Calculated properties

Formula  Space group  Method  Result
Li(111) [Im-3m] deposited on La(0001) [P6_3/mmc]  -  r2SCAN+rVV10  interface separation energy 1.14 J/m²; minimum atom–atom distance between film and substrate 3.20 Å; contact potential difference Φ(Li) − Φ(La) -0.459 eV
LiPbRhF6  P-31c  r2SCAN shifted to the HSE06 gap  long-wavelength index of refraction 1.69; electronic part of the relative permittivity (εel) 2.84; refractive index at a wavelength of 589 nm 1.71; Δn (long-wavelength limit) 0.018; birefringence at 589 nm 0.021; Abbe value 34